rhombohedral CaScAu4Zn2 (R-3m) by DFT-r2SCAN => states at the Fermi level per eV per atom of its element (Ca 3d) 0.46, states at the Fermi level per eV per atom of its element (Sc 3d) 1.01, states at the Fermi level per eV per atom of its element (Au 5d) 0.060, states at the Fermi level per eV per atom of its element (Zn 3d) 0.006
cubic diamond (C), +1.2% uniaxial strain along [111] by SCC-DFTB (tight binding) => energy relative to the unstrained cell 3.341 meV/atom, uniaxial stress, positive in tension 15.63 GPa
film of amorphous Hf0.5Sc0.5O1.5N0.17 on GaN by r²SCAN with hybrid band edges (remark: a learned potential made the glass) => hole barrier 0.364 eV
Gd2ZnO4 (C2/m) by DFT-r2SCAN => energy above hull 53 meV/atom, cohesive energy 6.06 eV/atom, density 7.16 g/cm³